DFT results

NdSb [P4/mmm]
functional: r2SCAN+rVV10
states at Fermi level with spin-orbit coupling: 0.30 per eV per atom

BiRhO3 [Cmcm]
functional: r2SCAN
nearest neighbours (Rh–O): 2.04 Å
nearest neighbours (Bi–O): 2.27 Å

α-NaSbS2, Sb interstitial (Sb_i)
functional: r2SCAN with HSE06 band edges
remark: further charges may be stable
transition level above valence band (0/-1): 0.69 eV
transition level below conduction band (0/-1): 0.88 eV

CaCo2AlSi2 [Amm2, No. 38]
functional: r2SCAN
density: 4.49 g/cm³
energy above competing phases: 72 meV/atom
cohesive energy: 4.55 eV/atom
states at Fermi level: 0.32 per eV per atom

USe2Cl2 [C2/m, No. 12]
functional: r2SCAN+rVV10
formation energy: -1.60 eV/atom

TiCr [P63/mmc, No. 194]
functional: r2SCAN
mean Bader charge (Ti): 0.93 e
mean Bader charge (Cr): -0.93 e

Cd2Ni3Si [R-3m, No. 166]
functional: SevenNet-0 (machine-learned potential)
formation energy: -0.24 eV/atom

ZrVNi [Amm2, No. 38]
functional: r2SCAN
states at the Fermi level: 0.99 per eV per atom

UV2O6 [P42/mnm, No. 136]
functional: r2SCAN+U
electron mass (in the ab plane): 27 m_e

Sr2LaRuO6 [P21/c, No. 14]
functional: r2SCAN
net magnetic moment: 0.00 μB/atom

CoCuGa2 [P4/mmm, No. 123]
functional: r2SCAN
remark: metallic, and in good metals electrons carry most of the heat
bulk over shear modulus: 2.74
longitudinal sound speed: 5.04 km/s
transverse sound speed: 2.50 km/s
mean sound speed: 2.80 km/s
Debye temperature: 360 K
minimum lattice thermal conductivity: 1.0 W/(m K)

NiCu4Au2 [I4/mmm]
functional: r2SCAN
calculated band gap: 0.00 eV

rock-salt ScS, Zn dopant on a Sc site (ZnSc), 1 in 16
functional: HSE06
remark: doubtful: it includes the strain energy of another functional's geometry
substitution energy: 2.84 eV

film of LaRh2 (110) on NaHF2 (11-20)
functional: r2SCAN+rVV10
shortest distance across: 1.73 Å
interface dipole: 1.14 eV

RuRhCuSi [F-43m, No. 216]
functional: r2SCAN
calculated band gap: 0.00 eV

FeNb4Te4 [Pbam, No. 55]
functional: r2SCAN+rVV10
nearest neighbours (Fe–Fe): 2.40 Å
nearest neighbours (Fe–Nb): 2.62 Å
nearest neighbours (Nb–Te): 2.83 Å

ordered Ba0.8125Sr0.1875 [Amm2, No. 38]
functional: r2SCAN
bulk modulus: 9 GPa

AgPu(PO4)2 [P-1, No. 2]
functional: r2SCAN+U
field gradient Vzz (Ag): -4.85 ×10²¹ V/m²
field gradient's asymmetry (Ag): 0.33
field gradient Vzz (P): -2.43 ×10²¹ V/m²
field gradient's asymmetry (P): 0.75

In2Al4N5P [P3m1, No. 156]
functional: vdW-DF3-opt2
volume: 13.7 Å³/atom

La2SnSe5 [Pbam, No. 55]
functional: r2SCAN+rVV10
mean Bader basin volume (La): 21.1 Å³
mean Bader basin volume (Sn): 17.5 Å³
mean Bader basin volume (Se): 28.9 Å³

MgRu2Si [Fm-3m, No. 225]
functional: r2SCAN
remark: metallic, and in good metals electrons carry most of the heat
bulk over shear modulus: 2.26
longitudinal sound speed: 6.48 km/s
transverse sound speed: 3.42 km/s
mean sound speed: 3.82 km/s
Debye temperature: 482 K
minimum lattice thermal conductivity: 1.3 W/(m K)

IrSn [P-3m1, No. 164]
functional: optPBE-vdW
density of states within about 0.4 eV of the Fermi level: 0.428 states/eV per atom

NaAg3ZrTe4 [P-43m, No. 215]
functional: PBEsol
volume: 31.3 Å³/atom

monolayer ZrSe3 on ZrTe2
functional: r2SCAN+rVV10
unrelaxed work of separation: 0.261 J/m²
spacing: 3.57 Å
work function of the contact: 5.02 eV
change of vacuum level on adding the sheet: -0.0348 eV